First-principles data

compound & space group & method & density [g/cm³] & mean distance to the nearest neighbour [Å] & lattice constant a [Å] & lattice constant b [Å] & lattice constant c [Å] & β of the conventional cell [°] \\
\hline
InAl2As2Sb & #6 & HSE & 4.589 & 2.541 & 7.327 & 4.210 & 10.33 & 90.29 \\